{"compound": "monoclinic HfO2", "space_group": "P2_1/c, monoclinic", "system": "In replacing Hf paired with La replacing Hf (In_Hf–La_Hf)", "method": "HSE06", "remark": "the host may rearrange around In_Hf–La_Hf(+2); the host may rearrange around In_Hf(+1); the host may rearrange around La_Hf(+1)", "E_bind for In_Hf^+ + La_Hf^+ → (In_Hf-La_Hf)^2+ (> 0 is attractive) [eV]": 0.99}